First-principles data

r2SCAN+rVV10 with HSE06 band edges run on 3R-MoS2 (space group R3m), S vacancy, site 3a at 0 0 0.42 finished: (0/1-) level relative to the valence band maximum = 0.94 eV, (0/1-) level's depth below the conduction band minimum = 0.48 eV
HSE06 run on alumotantite (TaAlO4), Ni_{Ta} (remark: further charges may be stable) finished: (1+/2-) level relative to the valence band maximum = 1.05 eV, (1+/2-) level's depth below the conduction band minimum = 3.91 eV, (2-/3-) level relative to the valence band maximum = 1.78 eV, (2-/3-) level's depth below the conduction band minimum = 3.18 eV
DD-RSH-CAM run on orthorhombic Sn2MgO5 (space group Cmcm, orthorhombic), Sn_{i} (remark: further charges may be stable) finished: (4+/2+) level relative to the valence band maximum = 3.14 eV, (4+/2+) level's depth below the conduction band minimum = 2.09 eV, (2+/1+) level relative to the valence band maximum = 5.04 eV, (2+/1+) level's depth below the conduction band minimum = 0.19 eV, (1+/0) level relative to the valence band maximum = 5.18 eV, (1+/0) level's depth below the conduction band minimum = 0.05 eV
HSE06 run on CaFe2O4-type La2BaO4, N_{O}, on the 4c site with fractional coordinates (0.29, 0.25, 0.82) finished: (3+/2+) level relative to the valence band maximum = 1.32 eV, (3+/2+) level's depth below the conduction band minimum = 3.22 eV, (0/1-) level relative to the valence band maximum = 2.15 eV, (0/1-) level's depth below the conduction band minimum = 2.40 eV
r2SCAN with HSE06 band edges run on SrGa2Ge2O8 (space group P21/c), Sr vacancy (remark: further charges may be stable) finished: (1-/2-) level relative to the valence band maximum = 2.29 eV, (1-/2-) level's depth below the conduction band minimum = 2.85 eV
HSE06 run on monoclinic MoTmO4F (space group C2/m, monoclinic), Cl_{O}, Wyck. 4i, x/a = 0.26, y/b = 0, z/c = 0.45 (remark: 4f levels left out) finished: (1+/0) level relative to the valence band maximum = 3.46 eV, (1+/0) level's depth below the conduction band minimum = 1.76 eV
HSE06 run on triclinic Te3SeO8 (space group P-1, triclinic), V_{Se} (remark: From another starting structure this defect rearranged the whole cell, so a lower form exists, its energies are upper limits, and its levels may be wrong) finished: (2-/4-) level relative to the valence band maximum = 1.88 eV, (2-/4-) level's depth below the conduction band minimum = 2.08 eV
r2SCAN with HSE06 band edges run on CaGa2S4 (space group Fddd), interstitial Ga finished: (3+/1+) level relative to the valence band maximum = 0.79 eV, (3+/1+) level's depth below the conduction band minimum = 3.16 eV, (1+/1-) level relative to the valence band maximum = 2.96 eV, (1+/1-) level's depth below the conduction band minimum = 0.99 eV
HSE06 run on Y(CN2)F (space group P21/m), F on N's site (remark: further charges may be stable) finished: (2+/0) level relative to the valence band maximum = 0.98 eV, (2+/0) level's depth below the conduction band minimum = 3.58 eV
r2SCAN run on 4H-SiC, (C_{Si} + Ti_{Si}) complex finished: (0/1-) level relative to the valence band maximum = 2.54 eV
PBE0 run on alpha-Al2O3 (space group R-3c), Ga on Al's site next to Si on Al's site finished: (1+/1-) level relative to the valence band maximum = 7.35 eV
r2SCAN run on diamond cubic Si (space group Fd-3m), Al on Si's site next to interstitial Ni (remark: at or just beyond a band edge in HSE06) finished: (1+/0) level relative to the valence band maximum = -0.03 eV
r2SCAN with HSE06 band edges run on cubic GeSe2O6 (space group Pa-3, cubic), V_{O} finished: (2+/1+) level relative to the valence band maximum = 1.42 eV, (2+/1+) level's depth below the conduction band minimum = 3.67 eV, (1+/0) level relative to the valence band maximum = 2.50 eV, (1+/0) level's depth below the conduction band minimum = 2.59 eV, (0/1-) level relative to the valence band maximum = 4.67 eV, (0/1-) level's depth below the conduction band minimum = 0.42 eV
DD-RSH-CAM run on rhombohedral WIn6O12 (space group R-3, rhombohedral), Cr_{In} finished: (0/1-) level relative to the valence band maximum = 4.27 eV, (0/1-) level's depth below the conduction band minimum = 0.42 eV
HSE06 run on monoclinic Ca2Ge3O8 (space group C2/m, monoclinic), O_{i} finished: (2+/1+) level relative to the valence band maximum = 0.82 eV, (2+/1+) level's depth below the conduction band minimum = 4.24 eV, (1+/0) level relative to the valence band maximum = 1.35 eV, (1+/0) level's depth below the conduction band minimum = 3.71 eV, (0/2-) level relative to the valence band maximum = 3.57 eV, (0/2-) level's depth below the conduction band minimum = 1.48 eV
r2SCAN with HSE06 band edges run on orthorhombic Ba2BN2F (space group Pnma, orthorhombic), V_{B} finished: (0/1-) level relative to the valence band maximum = 2.58 eV, (0/1-) level's depth below the conduction band minimum = 1.11 eV, (1-/2-) level relative to the valence band maximum = 3.55 eV, (1-/2-) level's depth below the conduction band minimum = 0.14 eV, (2-/3-) level relative to the valence band maximum = 3.59 eV, (2-/3-) level's depth below the conduction band minimum = 0.10 eV
r2SCAN run on α-quartz SiO2, (Mg_{Si} + Mg_{Si}) complex (remark: Mg_Si–Mg_Si(-3) may not be converged; Mg_Si–Mg_Si can rearrange into a lower defect) finished: (2-/3-) level relative to the valence band maximum = 3.78 eV
HSE06 run on SrTe3O8 (space group P42/m), O vacancy, site 8k at 0.19 0.59 0.19 finished: (2+/0) level relative to the valence band maximum = 1.48 eV, (2+/0) level's depth below the conduction band minimum = 2.24 eV
DD-RSH-CAM run on rhombohedral Ba3As2O8 (space group R-3m, rhombohedral), H_{i} finished: (1+/1-) level relative to the valence band maximum = 5.89 eV, (1+/1-) level's depth below the conduction band minimum = 2.43 eV
HSE06 run on orthorhombic H3O5LiS (space group Pna2_1, orthorhombic), V_{O}, Wyckoff position 4a (0.01, 0.3, 0.47) (remark: further charges may be stable) finished: (2+/0) level relative to the valence band maximum = 2.97 eV, (2+/0) level's depth below the conduction band minimum = 4.72 eV
HSE06 run on rutile HfO2 (space group P42/mnm), interstitial O finished: (0/2-) level relative to the valence band maximum = 2.29 eV, (0/2-) level's depth below the conduction band minimum = 3.34 eV
r2SCAN with HSE06 band edges run on monoclinic V3AlO9 (space group C2/c, monoclinic), Vac_{V}, Wyckoff position 8f (0.12, 0.1, 0.18) (remark: further charges may be stable) finished: (2+/1+) level relative to the valence band maximum = 1.05 eV, (2+/1+) level's depth below the conduction band minimum = 2.85 eV, (1+/1-) level relative to the valence band maximum = 2.17 eV, (1+/1-) level's depth below the conduction band minimum = 1.73 eV, (1-/2-) level relative to the valence band maximum = 3.23 eV, (1-/2-) level's depth below the conduction band minimum = 0.67 eV
r2SCAN+rVV10 with HSE06 band edges run on tetragonal Cd2HgMgSe4 (space group I-42m, tetragonal), H_{i} finished: (1+/0) level relative to the valence band maximum = 1.59 eV, (1+/0) level's depth below the conduction band minimum = 0.01 eV
HSE06 run on a-Hf18.18Si18.18N18.18O45.45, Nb_{Hf}, averaged over sites (remark: this method failed its lab check in oxides; a learned potential made the glass) finished: (1+/0) level relative to the valence band maximum = 2.83 eV, (1+/0) level's depth below the conduction band minimum = 1.55 eV, (0/1-) level relative to the valence band maximum = 3.62 eV, (0/1-) level's depth below the conduction band minimum = 0.76 eV
HSE06 run on magnesite (MgCO3) (space group R-3c, rhombohedral), H_{i} finished: (1+/1-) level relative to the valence band maximum = 3.95 eV, (1+/1-) level's depth below the conduction band minimum = 3.22 eV
r2SCAN with HSE06 band edges run on scheelite NbLuO4, V_{Lu} (remark: further charges may be stable) finished: (1-/3-) level relative to the valence band maximum = 1.27 eV, (1-/3-) level's depth below the conduction band minimum = 4.08 eV
HSE06 run on Li2PdO2 (space group Immm), interstitial H finished: (1+/0) level relative to the valence band maximum = 1.90 eV, (1+/0) level's depth below the conduction band minimum = 1.30 eV, (0/1-) level relative to the valence band maximum = 2.44 eV, (0/1-) level's depth below the conduction band minimum = 0.76 eV
HSE06 run on zinc-blende AlAs (space group F-43m), Te on As's site next to Te on As's site (remark: the host may rearrange around Te_As–Te_As(0)) finished: (2+/0) level relative to the valence band maximum = 1.91 eV, (2+/0) level's depth below the conduction band minimum = 0.18 eV
r2SCAN+rVV10 with HSE06 band edges run on 3R-MoSeS (space group R3m, rhombohedral), N_{Se} finished: (0/1-) level relative to the valence band maximum = 0.08 eV, (0/1-) level's depth below the conduction band minimum = 1.30 eV
HSE06 run on a-Ta28.57O71.43, V_{O}, averaged over sites (remark: this method failed its lab check; a learned potential made the glass) finished: (2+/1+) level relative to the valence band maximum = 4.36 eV, (2+/1+) level's depth below the conduction band minimum = 0.53 eV, (1+/0) level relative to the valence band maximum = 4.22 eV, (1+/0) level's depth below the conduction band minimum = 0.66 eV, (0/1-) level relative to the valence band maximum = 4.65 eV, (0/1-) level's depth below the conduction band minimum = 0.23 eV
HSE06 run on orthorhombic MgSiN2, Si_{N}, Wyckoff position 4a (0.11, 0.16, 0.42) (remark: further charges may be stable) finished: (3+/2+) level relative to the valence band maximum = 0.75 eV, (3+/2+) level's depth below the conduction band minimum = 4.78 eV, (2+/1+) level relative to the valence band maximum = 1.27 eV, (2+/1+) level's depth below the conduction band minimum = 4.26 eV, (1+/0) level relative to the valence band maximum = 1.87 eV, (1+/0) level's depth below the conduction band minimum = 3.67 eV
DD-RSH-CAM run on orthorhombic MoMg3N4 (space group Pmn2_1, orthorhombic), Mg_{Mo} finished: (3+/2+) level relative to the valence band maximum = 1.50 eV, (3+/2+) level's depth below the conduction band minimum = 3.61 eV, (2+/1+) level relative to the valence band maximum = 2.17 eV, (2+/1+) level's depth below the conduction band minimum = 2.94 eV, (1-/3-) level relative to the valence band maximum = 3.31 eV, (1-/3-) level's depth below the conduction band minimum = 1.80 eV